Simulation summary

Compound; Symmetry; System; Functional; Remark; Result
trirutile Cr₂TeO₆; -; temperature: 300; HSE06; without scattering by spins; "BTE-calculated κ_latt in the direction of easiest heat flow at 300 K (DFT-HSE06) 55.10 W/mK; HSE06-BTE average κ_lat at 300 K with no isotope scattering 47.80 W/mK; κ_lat (a axis, 300 K, HSE06 BTE) 41.43 W/mK; lattice thermal conductivity κb at 300 K from HSE06 BTE calculations 41.43 W/mK; lattice thermal conductivity along the c axis at 300 K (BTE, HSE06) 55.10 W/mK"
IrGa; #12; -; r2SCAN; -; "real part of the relative permittivity at 633 nm -1.5; ε″(633 nm) 24"